Calculated properties

trigonal Ba2O2SeTeZn2 [#156], (11-20) surface plane, terminated by Ba2O2SeTeZn2 over Ba2O2SeTeZn2 by r2SCAN meta-GGA -> calculated E_g(surface) 1.48 eV